Within r2SCAN, tetragonal Pt5AgAs in P4/mmm is found to have a Re(ε) at 633 nm of -15 and an imaginary permittivity ε″ at 633 nm of 24. tetragonal KCu2Se2 in I4/mmm was studied in r2SCAN, where its Re(ε) at 633 nm equals 4.3 and its imaginary permittivity ε″ at 633 nm equals 1.1. Within r2SCAN, tetragonal CsCoOsP2 in I-4m2 is found to have a Re(ε) at 633 nm of 11 and an imaginary permittivity ε″ at 633 nm of 13. orthorhombic HfTiAuN in Cmcm was studied in r2SCAN, where its Re(ε) at 633 nm equals 0.77 and its imaginary permittivity ε″ at 633 nm equals 20. monoclinic Sc5Ga4 in C2/m was studied in r2SCAN, where its Re(ε) at 633 nm equals -2.8 and its imaginary permittivity ε″ at 633 nm equals 12. Within r2SCAN, TiNb3Ir4 in P4/mmm is found to have a Re(ε) at 633 nm of 16 and an imaginary permittivity ε″ at 633 nm of 28. orthorhombic MgAgZnGa2 in Cmcm was studied in r2SCAN, where its Re(ε) at 633 nm equals -25 and its imaginary permittivity ε″ at 633 nm equals 23. Cu4Au2Al in I4/mmm was studied in r2SCAN, where its Re(ε) at 633 nm equals -11 and its imaginary permittivity ε″ at 633 nm equals 9.8.